DFT results

HHf2Sb2 [P-4m2, no. 115], (001) surface plane, slab: large; the study of adsorption in BEEF-vdW (on RPBE's structures); BEEF-vdW error estimate for E_ads(O): 0.67 eV